Computed values

strontium lead iodide (Sr3PbI8) (P6_3mc), (0001) face
functional: r2SCAN
specific surface energy: 0.2 J/m^2

tantalum oxide (Ta2O5) (P6/mmm), (30-31) face
functional: r2SCAN
specific surface energy: 0.8 J/m^2

Sr8Hf3Ge5O24 (I4/mmm), (100) face
functional: r2SCAN
specific surface energy: 1.4 J/m^2

intermetallic Sc6MgIr5 (Immm), (112) face
functional: r2SCAN
specific surface energy: 1.7 J/m^2

barium strontium oxide (BaSr5O6) (C2/m), (010) face, 11.0-Å-thick slab
functional: r2SCAN
specific surface energy: 1.3 J/m^2

ordered Mg0.5Zn0.5Se2 (P2_1/c), (100) face
functional: r2SCAN+rVV10
specific surface energy: 0.5 J/m^2

Ba3ZrS5 (I4/mcm), (112) surface, ending in half a plane of Ba4S2 over 2 S
functional: r2SCAN+rVV10
specific surface energy: 0.7 J/m^2

lutetium platinum silicide (Lu2PtSi3) (P6/mmm), (20-21) face
functional: r2SCAN
specific surface energy: 1.3 J/m^2